* Ca2HgO3 (R-3m, No. 166), lattice fixed to that of Cd2HgO3: SevenNet-0 (machine-learned potential) lowest Γ-point phonon frequency excluding acoustic modes (imaginary reported as negative) 81.86 1/cm
* O6PdPtTe2 (P-1, No. 2): mBJ effective mass of electrons 0.94 m₀
* B2TiV (Amm2, No. 38), (1 1 1) surface: r²SCAN surface energy 3.22 J/m^2
* NbS (Pnma, No. 62): r²SCAN plasma energy 3.91 eV, RMS Fermi velocity 3.79 ×10⁵ m/s, ρ·λ 13.5 ×10⁻¹⁶ Ω m², min. plasma freq. 3.16 eV, maximum plasma frequency 5.07 eV, resistivity scaling figure of merit ρλ for the best axis 8.74 ×10⁻¹⁶ Ω m²
* Ga3PtZr2 (P63/mmc, No. 194), neutral Pt-site vacancy, relative to the pure elements, supercell of 36 atoms: r²SCAN formation energy E_f 3.04 eV
* Nb2SiC (P63/mmc): r²SCAN unscreened Drude plasma energy 4.39 eV, minimum Drude plasma frequency over polarization directions 3.84 eV, lowest plasmon energy 18.84 eV, solar absorptivity of the opaque material 44 %, visible light transmittance of a 10 nm film 19 %, bandwidth of hyperbolic dispersion 0.00 eV
* MnCo3Pd (Imm2), -3.6% biaxial strain in the (010) plane: HSE06 calculated band gap 0.00 eV
* Ge4HfN8Si (R3m, No. 160): HSE06 calculated widest band gap in the vicinity of the Fermi level 2.738 eV, calculated energy gap between occupied and unoccupied states 2.738 eV